r2SCAN meta-GGA predicts that anti-cotunnite Mg2Sn has an energy above the convex hull of 76 meV atom⁻¹, a cohesive energy per atom of 2.41 eV atom⁻¹, a total density of states (TDOS) at EF of 0.21 per eV per atom, a bare electronic specific heat coefficient γ of 1.47 mJ/(mol K²), a theoretical density of 3.90 g/cm³ and a ΔEf with SOC of -0.186 eV atom⁻¹. As measured, Mg2Sn (Fm-3m) has a density of 3.53 g/cm³ (298 K). As measured, Mg2Sn (calcium fluoride structure, Fm-3m) has a formation enthalpy of -78 kJ/mol.

r2SCAN meta-GGA predicts that CoNiZnAl [#216] has an energy above the convex hull of 29 meV atom⁻¹, a cohesive energy per atom of 3.98 eV atom⁻¹, a total density of states (TDOS) at EF of 0.26 per eV per atom, a bare electronic specific heat coefficient γ of 2.48 mJ/(mol K²) and a theoretical density of 7.47 g/cm³.

r2SCAN+U gives V2O(BO3) [#14] an energy above the convex hull of 7 meV atom⁻¹, a total density of states (TDOS) at EF of 0.36 per eV per atom, a bare electronic specific heat coefficient γ of 5.88 mJ/(mol K²) and a theoretical density of 4.29 g/cm³.

r2SCAN meta-GGA gives Ca6PtZn5 [#65] an energy above the convex hull of 74 meV atom⁻¹, a cohesive energy per atom of 2.47 eV atom⁻¹, a total density of states (TDOS) at EF of 0.63 per eV per atom, a bare electronic specific heat coefficient γ of 17.8 mJ/(mol K²), a theoretical density of 4.47 g/cm³ and a ΔEf with SOC of -0.336 eV atom⁻¹.

r2SCAN meta-GGA predicts that Rh4AgZnGa2 [#123] has an energy above the convex hull of 112 meV atom⁻¹, a cohesive energy per atom of 4.40 eV atom⁻¹, a total density of states (TDOS) at EF of 0.51 per eV per atom, a bare electronic specific heat coefficient γ of 9.68 mJ/(mol K²) and a theoretical density of 10.78 g/cm³.

r2SCAN meta-GGA predicts that Pd8Ga2P [C2/m] has an energy above the convex hull of 24 meV atom⁻¹, a cohesive energy per atom of 4.34 eV atom⁻¹, a total density of states (TDOS) at EF of 0.30 per eV per atom, a bare electronic specific heat coefficient γ of 7.7 mJ/(mol K²) and a theoretical density of 10.39 g/cm³.

r2SCAN meta-GGA predicts that CaAu4Bi [#216] has an energy above the convex hull of 8 meV atom⁻¹, a cohesive energy per atom of 3.44 eV atom⁻¹, a total density of states (TDOS) at EF of 0.37 per eV per atom, a bare electronic specific heat coefficient γ of 5.28 mJ/(mol K²), a theoretical density of 13.49 g/cm³ and a ΔEf with SOC of -0.423 eV atom⁻¹.

r2SCAN meta-GGA gives La3RhAu [#63] an energy above the convex hull of 25 meV atom⁻¹, a cohesive energy per atom of 4.84 eV atom⁻¹, a total density of states (TDOS) at EF of 0.86 per eV per atom, a bare electronic specific heat coefficient γ of 10.10 mJ/(mol K²), a theoretical density of 7.91 g/cm³ and a ΔEf with SOC of -0.716 eV atom⁻¹.

r2SCAN meta-GGA gives La2Rh4Sn3As [#115] an energy above the convex hull of 82 meV atom⁻¹, a cohesive energy per atom of 5.07 eV atom⁻¹, a total density of states (TDOS) at EF of 0.51 per eV per atom, a bare electronic specific heat coefficient γ of 11.9 mJ/(mol K²), a theoretical density of 8.79 g/cm³ and a ΔEf with SOC of -0.839 eV atom⁻¹.

r2SCAN meta-GGA predicts that Ti3AlC [Cmcm] has an energy above the convex hull of 0.0 meV atom⁻¹, a cohesive energy per atom of 5.71 eV atom⁻¹, a total density of states (TDOS) at EF of 0.66 per eV per atom, a bare electronic specific heat coefficient γ of 7.75 mJ/(mol K²) and a theoretical density of 4.22 g/cm³.

r2SCAN meta-GGA gives Ba2ZnSn2 [C2/m] an energy above the convex hull of 51 meV atom⁻¹, a cohesive energy per atom of 3.08 eV atom⁻¹, a total density of states (TDOS) at EF of 0.05 per eV per atom, a bare electronic specific heat coefficient γ of 0.60 mJ/(mol K²), a theoretical density of 5.76 g/cm³ and a ΔEf with SOC of -0.670 eV atom⁻¹.

r2SCAN meta-GGA gives La2Ir2Si [#15] an energy above the convex hull of 56 meV atom⁻¹, a cohesive energy per atom of 6.28 eV atom⁻¹, a total density of states (TDOS) at EF of 0.59 per eV per atom, a bare electronic specific heat coefficient γ of 7.00 mJ/(mol K²), a theoretical density of 10.55 g/cm³ and a ΔEf with SOC of -0.912 eV atom⁻¹.

r2SCAN meta-GGA gives LaZnGa2 [#62] an energy above the convex hull of 39 meV atom⁻¹, a cohesive energy per atom of 3.41 eV atom⁻¹, a total density of states (TDOS) at EF of 0.37 per eV per atom, a bare electronic specific heat coefficient γ of 3.48 mJ/(mol K²) and a theoretical density of 6.70 g/cm³.

r2SCAN meta-GGA gives SrBi4Cu3O12 [Im-3] an energy above the convex hull of 82 meV atom⁻¹, a cohesive energy per atom of 4.01 eV atom⁻¹, a total density of states (TDOS) at EF of 0.10 per eV per atom, a bare electronic specific heat coefficient γ of 4.6 mJ/(mol K²), a theoretical density of 8.11 g/cm³ and a ΔEf with SOC of -1.074 eV atom⁻¹.

r2SCAN meta-GGA predicts that Ac3Mn2PuN6 [#12] has an energy above the convex hull of 104 meV atom⁻¹, a cohesive energy per atom of 5.16 eV atom⁻¹, a total density of states (TDOS) at EF of 0.24 per eV per atom, a bare electronic specific heat coefficient γ of 6.8 mJ/(mol K²), a theoretical density of 8.73 g/cm³ and a ΔEf with SOC of -1.093 eV atom⁻¹.

r2SCAN meta-GGA predicts that Ba2AuZn2 [C2/m] has an energy above the convex hull of 39 meV atom⁻¹, a cohesive energy per atom of 2.50 eV atom⁻¹, a total density of states (TDOS) at EF of 0.72 per eV per atom, a bare electronic specific heat coefficient γ of 8.45 mJ/(mol K²), a theoretical density of 6.47 g/cm³ and a ΔEf with SOC of -0.422 eV atom⁻¹.